Computed values

Compound, Symmetry, Method, Remark, Result
trigonal Ti₃MoCu₂, #164, DFT-r2SCAN, -, density 6.876 g/cm³; mean distance to the nearest neighbour 2.667 Å; lattice constant a 4.378 Å; lattice constant c 5.335 Å; mean distance from the Cu site to its 14 nearest neighbours 2.853 Å
tetragonal Zr₄Tc, #87, DFT-r2SCAN, -, density 7.29 g/cm³; energy above competing phases -11 meV/atom; cohesive energy 6.00 eV/atom; states at Fermi level 0.97 per eV per atom
rhombohedral SrY₂O, #166, DFT-r2SCAN, -, density 4.45 g/cm³; energy above competing phases 274 meV/atom; cohesive energy 4.56 eV/atom; states at Fermi level 0.26 per eV per atom
trigonal WAlSi, #153, DFT-r2SCAN, -, density 9.34 g/cm³; energy above competing phases 0 meV/atom; cohesive energy 5.66 eV/atom; states at Fermi level 0.49 per eV per atom
NaMgScTe3, R3m, r²SCAN+rVV10, -, density 4.68 g/cm³; cohesive energy 3.69 eV/atom
glassy In₂O₃, -, r²SCAN+rVV10, a learned potential made the glass, density 7.04 g/cm³
"glassy germanium-arsenic-tellurium-selenium (14 at.% Ge, 15 at.% As, 5 at.% Te and 66 at.% Se)", -, r²SCAN+rVV10, a learned potential made the glass, density 4.333 g/cm³; Young's modulus 13.836 GPa; mean coordination 2.437; mean bond length 2.414 Å; formation energy -0.084 eV/atom
tetragonal Ca₃LaMnBi₅, #99, DFT-r2SCAN, -, density 7.28 g/cm³; energy above competing phases 182 meV/atom; cohesive energy 3.15 eV/atom; states at Fermi level 0.40 per eV per atom